With SevenNet-l3i5 (machine-learned potential), we obtain for KYFeCl6 (potassium yttrium iron chloride) (P312, trigonal) a cell volume per atom of 30 Å3/atom.
With DFT (r2SCAN), we obtain for intermetallic Sr8PdAu2 (C2/m, monoclinic) a bulk modulus B of 22 GPa.
With DFT (PBEsol), we obtain for V5Se8 (P-1) a maximum on-site magnetic moment of 1.38 μ_B, a volume magnetization μ_0M of 0.00 T, a spin polarization ratio at the Fermi energy (absolute value) of 0.00 % and a ferromagnetic stabilization energy relative to the lowest competing magnetic order of -15 meV per magnetic atom.
With HSE06 with spin–orbit coupling, we obtain for electrons in BaAg2GeSe2S2 (C2) a maximum power factor per unit relaxation time (PF/τ) for Seebeck magnitudes ≥ 100 μV/K at room temperature of 4.6 ×10¹⁰ W/(m K² s), a maximum power factor per unit relaxation time (PF/τ) for Seebeck magnitudes ≥ 100 μV/K at 600 K of 13 ×10¹⁰ W/(m K² s) and a maximum power factor per unit relaxation time (PF/τ) for Seebeck magnitudes ≥ 100 μV/K at 900 K of 26 ×10¹⁰ W/(m K² s).